{"formula": "α-Sr3(PO4)2", "sg": "R-3m", "case": "Ba on Sr's site, site 3a at 0 0 0, in the growth that favours it most", "xc": "r²SCAN with HSE06 band edges", "remark": "further charges may be stable", "formation energy with Fermi level at valence band top (charge 0) [eV]": 0.39}
{"formula": "MgPSeS₂", "sg": "C2/m", "case": "P vacancy defect, in the growth that favours it most", "xc": "r²SCAN+rVV10 with HSE06 band edges", "formation energy with Fermi level at valence band top (charge +1) [eV]": 0.74, "formation energy with Fermi level at valence band top (charge 0) [eV]": 2.69, "formation energy with Fermi level at valence band top (charge -1) [eV]": 4.44}
{"formula": "MgCdSe₂", "sg": "R3m", "case": "Mg on the Cd site, in the growth that favours it most", "xc": "r²SCAN+rVV10 with HSE06 band edges", "formation energy with Fermi level at valence band top (charge +2) [eV]": 0.97, "formation energy with Fermi level at valence band top (charge 0) [eV]": 0.01}
{"formula": "Ag₂BeSnSe₄", "sg": "I4̄2m", "case": "Sn vacancy defect, in the growth that favours it most", "xc": "r²SCAN+rVV10 with HSE06 band edges", "remark": "further charges may be stable", "formation energy with Fermi level at valence band top (charge -1) [eV]": 2.14, "formation energy with Fermi level at valence band top (charge -2) [eV]": 3.07, "formation energy with Fermi level at valence band top (charge -3) [eV]": 4.47}
{"formula": "B₂AsP", "sg": "P4̄m2", "case": "substitutional O on the As site, in the growth that favours it most", "xc": "r²SCAN with HSE06 band edges", "formation energy with Fermi level at valence band top (charge +1) [eV]": 3.96, "formation energy with Fermi level at valence band top (charge 0) [eV]": 4.31, "formation energy with Fermi level at valence band top (charge -1) [eV]": 5.67}
{"formula": "B1 MgO", "case": "substitutional Ga on the Mg site, in the growth that favours it most", "xc": "r²SCAN with HSE06 band edges", "remark": "further charges may be stable", "formation energy with Fermi level at valence band top (charge +1) [eV]": -3.03, "formation energy with Fermi level at valence band top (charge -1) [eV]": 8.35}
{"formula": "Mg₄Se₃S", "sg": "Pmn2₁", "case": "Se vacancy defect, site 2a at 0 0.16 0.62, in the growth that favours it most", "xc": "r²SCAN+rVV10 with HSE06 band edges", "remark": "further charges may be stable", "formation energy with Fermi level at valence band top (charge +2) [eV]": -2.70, "formation energy with Fermi level at valence band top (charge +1) [eV]": -0.54, "formation energy with Fermi level at valence band top (charge 0) [eV]": 1.60, "formation energy with Fermi level at valence band top (charge -1) [eV]": 5.49, "formation energy with Fermi level at valence band top (charge -2) [eV]": 10.06}
{"formula": "21R-SiC", "case": "substitutional Ti on the Si site, site 3a at 0 0 0.62, in the growth that favours it most", "xc": "r²SCAN with HSE06 band edges", "formation energy with Fermi level at valence band top (charge 0) [eV]": 2.23}
{"formula": "type-II clathrate Ge", "sg": "Fd-3m", "case": "C on Ge's site, site 8a at 0.12 0.12 0.12, in the growth that favours it most", "xc": "r²SCAN with HSE06 band edges", "formation energy with Fermi level at valence band top (charge 0) [eV]": 2.04}
{"formula": "BaCuScS₃", "sg": "Cmcm", "case": "substitutional La on the Ba site, in the growth that favours it most", "xc": "r²SCAN with HSE06 band edges", "formation energy with Fermi level at valence band top (charge +1) [eV]": -0.73, "formation energy with Fermi level at valence band top (charge 0) [eV]": 1.01}
{"formula": "Ag4SiO4", "sg": "P42/n", "case": "interstitial H, in equilibrium with the phases into which the crystal would decompose", "xc": "r²SCAN with HSE06 band edges", "formation energy with Fermi level at valence band top (charge +1) [eV]": 0.22, "formation energy with Fermi level at valence band top (charge 0) [eV]": 1.78, "formation energy with Fermi level at valence band top (charge -1) [eV]": 3.54}
{"formula": "WSb₂O₆", "sg": "P1̄", "case": "substitutional Ho on the Sb site, site 2i at 0.42 0.37 0.33, in the growth that favours it most", "xc": "r²SCAN with HSE06 band edges", "remark": "further charges may be stable", "formation energy with Fermi level at valence band top (charge 0) [eV]": 1.14}
{"formula": "Na3SbO3", "sg": "I-43m", "case": "interstitial H, in the growth that favours it most", "xc": "r²SCAN with HSE06 band edges", "formation energy with Fermi level at valence band top (charge +1) [eV]": -0.50, "formation energy with Fermi level at valence band top (charge 0) [eV]": 1.70, "formation energy with Fermi level at valence band top (charge -1) [eV]": 4.00}
{"formula": "trirutile Li₂GeF₆", "case": "H interstitial defect, in the growth that favours it most", "xc": "r²SCAN with HSE06 band edges", "formation energy with Fermi level at valence band top (charge +1) [eV]": -3.17, "formation energy with Fermi level at valence band top (charge 0) [eV]": 3.21, "formation energy with Fermi level at valence band top (charge -1) [eV]": 9.39}
{"formula": "olivine-type Mg₂GeSe₄", "case": "substitutional Li on the Mg site, site 4c at 0.23 0.25 0.5, in the growth that favours it most", "xc": "r²SCAN with HSE06 band edges", "formation energy with Fermi level at valence band top (charge +1) [eV]": 0.63, "formation energy with Fermi level at valence band top (charge 0) [eV]": 0.96, "formation energy with Fermi level at valence band top (charge -1) [eV]": 1.35}
{"formula": "ZnGaAlO₄", "sg": "Imma", "case": "substitutional Eu on the Zn site, in the growth that favours it most", "xc": "r²SCAN with HSE06 band edges", "formation energy with Fermi level at valence band top (charge +1) [eV]": -1.35, "formation energy with Fermi level at valence band top (charge 0) [eV]": 2.30}
{"formula": "brannerite-type ZnV₂O₆", "case": "vanadium self-interstitial, in the growth that favours it most", "xc": "r²SCAN with HSE06 band edges", "remark": "further charges may be stable", "formation energy with Fermi level at valence band top (charge +4) [eV]": -6.77, "formation energy with Fermi level at valence band top (charge +3) [eV]": -4.83, "formation energy with Fermi level at valence band top (charge +2) [eV]": -2.80}
{"formula": "AuAsS", "sg": "Pca2₁", "case": "substitutional Br on the S site, in the growth that favours it most", "xc": "r²SCAN+rVV10 with HSE06 band edges", "formation energy with Fermi level at valence band top (charge +1) [eV]": 1.35, "formation energy with Fermi level at valence band top (charge 0) [eV]": 1.91, "formation energy with Fermi level at valence band top (charge -1) [eV]": 2.54}
{"formula": "Rb₂WO₄", "sg": "C2/m", "case": "substitutional Ba on the Rb site, site 4i at 0.01 0 0.24, in the growth that favours it most", "xc": "r²SCAN with HSE06 band edges", "remark": "further charges may be stable", "formation energy with Fermi level at valence band top (charge +1) [eV]": -4.11, "formation energy with Fermi level at valence band top (charge 0) [eV]": 0.36, "formation energy with Fermi level at valence band top (charge -1) [eV]": 7.43}
{"formula": "Sr₂GaNbO₆", "sg": "I4/m", "case": "O vacancy defect, site 4e at 0 0 0.25, in the growth that favours it most", "xc": "r²SCAN with HSE06 band edges", "remark": "further charges may be stable", "formation energy with Fermi level at valence band top (charge -4) [eV]": 21.01}
{"formula": "Cs2ZrF6", "sg": "P-3m1", "case": "Cr on Zr's site, in the growth that favours it most", "xc": "r²SCAN with HSE06 band edges", "formation energy with Fermi level at valence band top (charge +1) [eV]": -2.44, "formation energy with Fermi level at valence band top (charge -1) [eV]": 4.87, "formation energy with Fermi level at valence band top (charge -2) [eV]": 13.93}
{"formula": "Ag₂HgSnTe₂S₂", "sg": "C2", "case": "Te vacancy defect, in the growth that favours it most", "xc": "r²SCAN+rVV10 with HSE06 band edges", "remark": "further charges may be stable", "formation energy with Fermi level at valence band top (charge 0) [eV]": 1.11}
{"formula": "Ba3MgSb2O9", "sg": "P63/mmc", "case": "Sb vacancy, in the growth that favours it most", "xc": "r²SCAN with HSE06 band edges", "formation energy with Fermi level at valence band top (charge +2) [eV]": 1.75, "formation energy with Fermi level at valence band top (charge +1) [eV]": 2.96, "formation energy with Fermi level at valence band top (charge 0) [eV]": 4.20, "formation energy with Fermi level at valence band top (charge -1) [eV]": 6.07, "formation energy with Fermi level at valence band top (charge -2) [eV]": 8.64}
{"formula": "Y2OS2", "sg": "P21/c", "case": "interstitial Y, in the growth that favours it most", "xc": "r²SCAN with HSE06 band edges", "remark": "further charges may be stable", "formation energy with Fermi level at valence band top (charge +3) [eV]": -1.07, "formation energy with Fermi level at valence band top (charge +2) [eV]": 0.69, "formation energy with Fermi level at valence band top (charge +1) [eV]": 3.29, "formation energy with Fermi level at valence band top (charge 0) [eV]": 6.24}
{"formula": "HoAl₃(BO₃)₄", "sg": "R32", "case": "H interstitial defect, in the growth that favours it most", "xc": "r²SCAN with HSE06 band edges", "remark": "further charges may be stable", "formation energy with Fermi level at valence band top (charge +1) [eV]": -1.86, "formation energy with Fermi level at valence band top (charge -1) [eV]": 7.27}
{"formula": "monoclinic SrAl₂O₄", "case": "substitutional Ti on the Al site, site 2a at 0.27 0.65 0.2, in the growth that favours it most", "xc": "r²SCAN with HSE06 band edges", "formation energy with Fermi level at valence band top (charge +1) [eV]": -3.38, "formation energy with Fermi level at valence band top (charge -1) [eV]": 7.84}
{"formula": "Sr₃Si₂As₄", "sg": "C2/c", "case": "substitutional S on the As site, site 8f at 0.24 0.43 0.25, in the growth that favours it most", "xc": "r²SCAN+rVV10 with HSE06 band edges", "formation energy with Fermi level at valence band top (charge +1) [eV]": -0.11, "formation energy with Fermi level at valence band top (charge 0) [eV]": 1.36, "formation energy with Fermi level at valence band top (charge -1) [eV]": 3.13}
{"formula": "YScO₂Se", "sg": "P2₁/m", "case": "substitutional Mn on the Sc site, in the growth that favours it most", "xc": "r²SCAN with HSE06 band edges", "formation energy with Fermi level at valence band top (charge +4) [eV]": 1.85, "formation energy with Fermi level at valence band top (charge +3) [eV]": 1.92, "formation energy with Fermi level at valence band top (charge -1) [eV]": 2.45}
{"formula": "Al2MoO6", "sg": "P42/mnm", "case": "Al vacancy, in the growth that favours it most", "xc": "r²SCAN with HSE06 band edges", "formation energy with Fermi level at valence band top (charge +1) [eV]": 4.15, "formation energy with Fermi level at valence band top (charge 0) [eV]": 5.30, "formation energy with Fermi level at valence band top (charge -1) [eV]": 5.77, "formation energy with Fermi level at valence band top (charge -2) [eV]": 6.18, "formation energy with Fermi level at valence band top (charge -3) [eV]": 6.92}
{"formula": "SrCa₃Te₄", "sg": "Cmmm", "case": "Ca on the Sr site, in the growth that favours it most", "xc": "r²SCAN+rVV10 with HSE06 band edges", "formation energy with Fermi level at valence band top (charge 0) [eV]": -0.06}
{"formula": "Ag₂CdSiTe₂Se₂", "sg": "C2", "case": "substitutional F on the Te site, in the growth that favours it most", "xc": "r²SCAN+rVV10 with HSE06 band edges", "formation energy with Fermi level at valence band top (charge +1) [eV]": 0.70, "formation energy with Fermi level at valence band top (charge 0) [eV]": 2.01, "formation energy with Fermi level at valence band top (charge -1) [eV]": 3.47}
{"formula": "matlockite-type BiOCl", "case": "Cl on the O site, in the growth that favours it most", "xc": "r²SCAN+rVV10 with HSE06 band edges", "formation energy with Fermi level at valence band top (charge +1) [eV]": -0.75, "formation energy with Fermi level at valence band top (charge 0) [eV]": 2.83, "formation energy with Fermi level at valence band top (charge -1) [eV]": 6.76}